According to SevenNet-0 (machine-learned potential), Mg6ZnGa2 [P-62m, No. 189] has a unit cell volume of 181.4 Å³ and a number of formula units Z of 1.
At the MACE-MPA-0 (machine-learned potential) level, Cu3Sn2Bi [P63/mmc, No. 194] shows a unit cell volume (Z = 2) of 242.3 Å³.
At the r2SCAN level, RuCrSb2 [Pmc21, No. 26] shows a unit cell volume (8 atoms) of 155.5 Å³.
According to r2SCAN, WMo [Amm2] has a unit cell volume of 190.1 Å³ and a number of atoms in the cell of 12.